| crystal | symmetry | system | theory | remark | result |
|---|---|---|---|---|---|
| MgCd3Te4 | I-42m | Al on Mg's site | r²SCAN+rVV10 with HSE06 band edges | - | transition level ε(0/+) measured down from the CBM 0.02 eV |
| wurtzite ZnO | P63mc | Sc on Zn's site | HSE06 | further charges may be stable | transition level ε(0/+) measured down from the CBM 0.03 eV |
| kermesite (Sb2OS2) | P-1 | N on O's site, site 2i at 0.07 0.91 0.07 | r²SCAN+rVV10 with HSE06 band edges | - | transition level ε(2+/3+) measured down from the CBM 1.68 eV; transition level ε(−/0) measured from the VBM 0.52 eV; transition level ε(−/0) measured down from the CBM 1.44 eV |
| tantalum pentoxide (Ta2O5) | Cm, monoclinic | W replacing Ta, Wyckoff position 2a (0.48, 0, 0.45) | HSE06 | - | transition level ε(0/+) measured down from the CBM 1.12 eV; transition level ε(−/0) measured from the VBM 4.49 eV |